{"formula": "tetragonal Y₂TiPd₉", "sg": "P4/mmm", "xc": "r2SCAN", "E_hull [meV per atom]": 3, "E_coh per atom [eV atom⁻¹]": 4.96, "density of states at the Fermi level [per eV per atom]": 0.32, "unrenormalized Sommerfeld coefficient γ0 [mJ/(mol K²)]": 9.1, "density [g/cm^3]": 10.02}
{"formula": "monoclinic MnNbRhSe₄", "sg": "Cm", "xc": "r2SCAN", "E_hull [meV per atom]": 84, "E_coh per atom [eV atom⁻¹]": 4.37, "density of states at the Fermi level [per eV per atom]": 0.26, "unrenormalized Sommerfeld coefficient γ0 [mJ/(mol K²)]": 4.34, "density [g/cm^3]": 6.49}
{"formula": "D0a MoNi₃", "xc": "r2SCAN", "E_hull [meV per atom]": 0.0, "E_coh per atom [eV atom⁻¹]": 4.95, "density of states at the Fermi level [per eV per atom]": 0.75, "unrenormalized Sommerfeld coefficient γ0 [mJ/(mol K²)]": 7.12, "density [g/cm^3]": 9.79}
{"formula": "BaCuScTe2Se", "sg": "Cmcm", "xc": "r2SCAN+rVV10", "50 K vibrational entropy [J/(mol K)]": 37.8, "100 K vibrational entropy [J/(mol K)]": 102.6, "200 K vibrational entropy [J/(mol K)]": 192.0, "298 K vibrational entropy [J/(mol K)]": 249.0, "600 K vibrational entropy [J/(mol K)]": 352.2, "1000 K vibrational entropy [J/(mol K)]": 427.8}
{"formula": "tetragonal Sm₉Ga₄", "sg": "I4/m", "xc": "r2SCAN", "density of states at the Fermi level [per eV per atom]": 0.73, "unrenormalized Sommerfeld coefficient γ0 [mJ/(mol K²)]": 22.5, "density [g/cm^3]": 7.50}
{"formula": "cubic FeGa₁₂", "sg": "Im3̄", "xc": "PBEsol+DMFT", "electronic specific heat coefficient [mJ/(mol K²)]": 15.51}
{"formula": "CaTaIr2", "sg": "P4/mmm", "xc": "r2SCAN", "E_hull [meV per atom]": 71, "E_coh per atom [eV atom⁻¹]": 6.63, "density of states at the Fermi level [per eV per atom]": 0.51, "unrenormalized Sommerfeld coefficient γ0 [mJ/(mol K²)]": 4.80, "density [g/cm^3]": 13.72, "formation energy with SOC [eV atom⁻¹]": -0.555}
{"formula": "PdTi2S4", "sg": "Fd-3m", "xc": "r2SCAN", "E_hull [meV per atom]": 28, "E_coh per atom [eV atom⁻¹]": 4.90, "density of states at the Fermi level [per eV per atom]": 0.22, "unrenormalized Sommerfeld coefficient γ0 [mJ/(mol K²)]": 3.64, "density [g/cm^3]": 4.25}